First-principles data

Crystal	Space group	Theory	Remark	a-axis lattice thermal conductivity κ_lat at room temperature (r2SCAN+U, phonon BTE) [W/(m K)]	r2SCAN+U phonon thermal conductivity in the b direction at room temperature from the Boltzmann transport equation [W/(m K)]	κ_ph ∥ c (300 K, BTE, r2SCAN with Hubbard U) [W/(m K)]	Lattice thermal conductivity along the most conductive direction at room temperature (BTE, r2SCAN+U) [W/(m K)]	Orientation-averaged κ_ph at room temperature with all elements monoisotopic (Boltzmann transport, r2SCAN with a Hubbard U correction) [W/(m K)]
La2MnZrO6	P21/c	r2SCAN+U	without scattering by spins	3.00	2.49	2.78	3.03	2.76